Simulation summary

[r²SCAN+rVV10 with HSE06 band edges] ordered Ga0.8Al0.2Sb (space group #160), silicon substituting for aluminum (Si_Al): E(0/+1) - E_VBM = 0.96 eV, E_CBM - E(0/+1) = 0.00 eV
[r2SCAN meta-GGA] (0 0 1) Cu2CdGeS4 surface (space group #121): surface ionization potential (IP) = 5.1 eV
[HSE06 hybrid DFT] a-LaAlO3, titanium interstitial (Ti_i) (remark: this method missed its lab check; a learned potential made the glass): trap level σ over sites (vertical transition +4 → +3, energies from E_v) = 0.17 eV, trap level σ over sites (vertical transition +3 → +4, energies from E_v) = 0.38 eV, trap level σ over sites (vertical transition +2 → +3, energies from E_v) = 0.35 eV, trap level σ over sites (vertical transition +1 → +2, energies from E_v) = 0.40 eV, trap level σ over sites (vertical transition 0 → +1, energies from E_v) = 0.38 eV
[r²SCAN+rVV10] C13H18BrNO2S (space group #2): number of 2p electrons per nitrogen atom in filled states = 3.9, centre of gravity of the occupied N 2p states with respect to the top of the valence band = -4.39 eV, number of 3p electrons per sulfur atom in filled states = 1.5, centre of gravity of the occupied S 3p states with respect to the top of the valence band = -6.88 eV, number of 4p electrons per bromine atom in filled states = 5.1, centre of gravity of the occupied Br 4p states with respect to the top of the valence band = -1.17 eV
[r2SCAN meta-GGA] SrCaSc2O5 (space group #11), no spin: mass per unit volume = 4.22 g cm⁻³, cohesion energy = 6.41 eV/atom
[r²SCAN+rVV10 with HSE06 band edges] ZB InP, tin substituting for phosphorus (Sn_P): ZPL (e⁻ capture at q = 0) = 0.73 eV, relaxation energy E_rel (electron capture, initial charge 0) = 0.23 eV, avg. phonon energy (e⁻ capture at q = 0) = 24 meV, lower bound on the electron–phonon coupling strength (Huang–Rhys S) for electron capture at defect charge 0 = 9.9, classical activation energy for non-radiative electron capture by a centre of charge 0 = 0.27 eV, luminescence peak if a centre of charge 0 captures an electron radiatively = 0.50 eV
[r2SCAN meta-GGA] (0 1 5) Ti2GaSi3 surface (space group #38): specific surface energy = 1.8 J m⁻²
[HSE06 hybrid DFT] (1 0 0) PbHg4Se5 surface (space group #44), 8.8 Å film: calculated bandgap energy = 1.5 eV
[r2SCAN meta-GGA] Ca4AsNSe (space group #107) (remark: signs depend on the cell's orientation): electronic EO coefficient r33^el = -0.05 pm/V, electronic EO coefficient r13^el = 0.30 pm/V, electronic EO coefficient r51^el = 0.32 pm/V
[r²SCAN with HSE06 band edges] LiCa2C3H (space group #127), carbon vacancy (V_C), site 2d at 0 0.5 0, in the growth that favours it most: ΔE_f(q = +2) with the Fermi energy at the VBM = -0.59 eV, ΔE_f(q = +1) with the Fermi energy at the VBM = 0.37 eV, ΔE_f(q = 0) with the Fermi energy at the VBM = 1.49 eV, ΔE_f(q = -1) with the Fermi energy at the VBM = 3.07 eV, ΔE_f(q = -2) with the Fermi energy at the VBM = 4.86 eV
[r2SCAN meta-GGA] Zr4CoBi2 (space group I4/mcm): bulk elastic modulus = 85 GPa
[r²SCAN+rVV10] InGeSiP (space group R3m): mass per unit volume = 4.42 g cm⁻³, cohesion energy = 3.91 eV/atom
[MACE-MPA-0 (machine-learned potential)] InBiS4 (space group #13): V/N = 25 Å³ per atom
[r²SCAN+rVV10] amorphous Hf89Si6Ta5 oxide (remark: a learned potential made the glass): dens. = 8.99 g cm⁻³
[r²SCAN+rVV10] Ba2N2Se (space group #15): bulk elastic modulus = 45 GPa
[r2SCAN meta-GGA] Y8P4S3 (space group #12): V/N = 23 Å³ per atom